According to r2SCAN+rVV10, amorphous 33.3In₂O₃-34.7HfO₂-32ZrO₂ (mol%) (remark: a learned potential made the glass) has a cv (harmonic, 500 K) of 0.404 J/(g K) and a cv (harmonic, 600 K) of 0.416 J/(g K). At the r2SCAN+rVV10 level, amorphous Ga36In33Sn31 oxide (remark: a learned potential made the glass) shows a cv (harmonic, 100 K) of 0.172 J/(g K), a cv (harmonic, 150 K) of 0.253 J/(g K), a cv (harmonic, 200 K) of 0.316 J/(g K), a cv (harmonic, 250 K) of 0.364 J/(g K), a cv (harmonic, 300 K) of 0.399 J/(g K) and a cv (harmonic, 400 K) of 0.444 J/(g K).